Calculated properties

r²SCAN run on uranium ruthenium boride (U4Ru7B6) in Im-3m finished: E_f = -0.31 eV atom⁻¹
r²SCAN run on Y5AgAu4 in P4/mmm finished: E_f = -0.80 eV atom⁻¹
r²SCAN run on rhombohedral bismuth telluride finished: E_f = -0.27 eV atom⁻¹; vs measured: formation enthalpy -78.7 kJ/mol (hexagonal, 298 K)
SG4 run on Ga3BP4 in Amm2 finished: E_f = -0.22 eV atom⁻¹